Task: estimate the r²SCAN+U result for NiCo2O4 [Imma].
Answer: elastic stiffness constant C11 305 GPa, elastic stiffness constant C12 119 GPa, elastic stiffness constant C13 192 GPa, elastic stiffness constant C22 335 GPa, elastic stiffness constant C23 165 GPa and elastic stiffness constant C33 252 GPa

Task: estimate the DFT (r2SCAN) result for BaLa2CoS5 [I4/mcm] (at T = 600 K).
Answer: lattice thermal conductivity along the a axis 0.86 W/m-K, κL along b 0.86 W/m-K and κL along c 0.86 W/m-K

Q: What does DFT (r2SCAN) give for Na3(CO3)2 [Pnnm]?
A: The net spin moment is 0.1 μB per atom.

Task: estimate the DFT (r2SCAN) result for Ti3Mn2Ru [P4/mmm].
Answer: electronic DOS at the Fermi energy 0.62 per eV per atom

Task: estimate the PBEsol+DMFT result for CrMoO4 [R3m] (1:1 superlattice).
Answer: largest paramagnetic-state d-shell local moment at long times 0.207 μ_B, maximum instantaneous local moment of a d shell 1.817 μ_B and effective mass enhancement 1.425

Task: estimate the r²SCAN with HSE06 band edges result for Pd vacancy in CuPdSbS3 [P212121] (in the growth that favours it most).
Answer: defect formation enthalpy with the Fermi energy at midgap 1.05 eV

Task: estimate the r²SCAN+rVV10 shifted to the HSE06 gap result for C11H10N4O [Aea2].
Answer: static refractive index n(0) 1.86, optical dielectric constant 3.45, refractive index at 589 nm 1.92, optical birefringence (λ → ∞) 0.326, optical birefringence at 589 nm 0.379 and V-number 18

Q: What does r²SCAN+rVV10 give for C13H6F4I2N2S [P-1]?
A: The mean Bader atomic volume of carbon is 9.6 Å3, the mean Bader atomic volume of hydrogen is 5.8 Å3, the mean Bader atomic volume of nitrogen is 14.1 Å3, the mean Bader atomic volume of sulfur is 31.2 Å3, the mean Bader atomic volume of iodine is 44.4 Å3 and the mean Bader atomic volume of fluorine is 16.0 Å3.

Q: What does DFT (r2SCAN) give for Pd3Hg [I4/mmm]?
A: The wavenumber of the lowest-lying optical phonon at the Brillouin zone centre (negative if imaginary) is 114.5 cm⁻¹.

Q: What does DFT (r2SCAN) give for LaPd5Ga2 [Immm]?
A: The real relative permittivity (n² − k²) at 633 nm is -1.4 and the Im(ε) at 633 nm is 24.

Task: estimate the DFT (r2SCAN) result for Y2MnGa6 [Fm-3m].
Answer: per-atom electron population of the occupied Ga(4p) states 2.2 and centre of gravity of the occupied Ga 4p states with respect to the Fermi energy -3.36 eV

Task: estimate the r²SCAN with HSE06 band edges result for a zirconium substitutional on lutetium in perovskite LaLuO3 (remark: further charges may be stable).
Answer: transition level ε(+/0) measured from the VBM 5.10 eV, transition level ε(+/0) measured down from the CBM 1.26 eV, transition level ε(0/2-) measured from the VBM 5.37 eV, transition level ε(0/2-) measured down from the CBM 0.99 eV, transition level ε(2-/3-) measured from the VBM 5.55 eV and transition level ε(2-/3-) measured down from the CBM 0.81 eV

Task: estimate the DFT (r2SCAN) result for the (0001) facet of Sc7B10S2 [P-31m].
Answer: specific surface energy 1.1 J m⁻²

Q: What does r²SCAN + SOC give for electrons in Ag2HgSiSe4 [I-42m] (remark: The undoped crystal's own electrons and holes change the coefficient by 10 μV/K or more up to 10¹⁸ per cm³ at 600 K and up to 10¹⁹ at 900 K, and the second set's often at heavier doping and lower temperature too. Those values hang on the gap, and on giving electrons and holes the same relaxation time. r2SCAN usually makes a gap too narrow. HSE06 gives these bands a gap of 0.94 eV)?
A: The Seebeck coefficient at 300 K and a carrier concentration of 1e+18 cm⁻³ is -190 μV K⁻¹, the Seebeck coefficient at 300 K and a carrier concentration of 1e+19 cm⁻³ is -66 μV K⁻¹ and the Seebeck coefficient at 300 K and a carrier concentration of 1e+20 cm⁻³ is -27 μV K⁻¹.

Task: estimate the MS1 result for Al2PSb [I-42d] (-2.4% uniaxial deformation along [100], cell otherwise fixed).
Answer: CBM effective mass 0.34 m₀

Task: estimate the DFT (r2SCAN) result for SmAu2In [Fm-3m].
Answer: average Sm Bader charge 1.64 e, average Au Bader charge -1.02 e and average In Bader charge 0.40 e

Q: What does DFT (r2SCAN) give for MgRh2RuO6 [R3]?
A: The magnetic moment on the ruthenium atom is 1.08 μ_B.

Task: estimate the r²SCAN+rVV10 with HSE06 band edges result for Li on Zn's site in MgZnTeSe [R3m] (in the growth that favours it most).
Answer: E_f(q = 0, EF = E_VBM) 1.17 eV and E_f(q = -1, EF = E_VBM) 1.28 eV

Task: estimate the DFT (r2SCAN) result for Ti3Ir5 [Cmmm].
Answer: electronic DOS at the Fermi energy 0.46 per eV per atom

Q: What does r²SCAN, for the best-conducting or the mean polarisation give for CuAlOSe [P4/nmm] (remark: above a zero of ε1 at 0.61 eV that is too damped to count)?
A: The ħω_p of the lowest plasmon (most conductive polarisation or polarisation average) is 12.46 eV.

Task: estimate the DFT (PBEsol) result for ilmenite CdSnO3 [R-3] (-1.2% uniaxial strain along [1-100]).
Answer: average volume per atom 13 Å³ per atom

Q: What does DFT (r2SCAN) give for Ta4C3 [C2/m]?
A: The average volume per atom is 12 Å³ per atom.

Task: estimate the r²SCAN+D3(BJ) result for Ga7AlS8 [P3m1].
Answer: CBM effective mass 0.67 m₀

Task: estimate the DFT (r2SCAN) result for BaMg9In2 [I41/amd].
Answer: C_abs/V of a small sphere in water (400–700 nm) 10 μm²/μm³ and C_abs/V of a small sphere in water (700–1350 nm) 2.7 μm²/μm³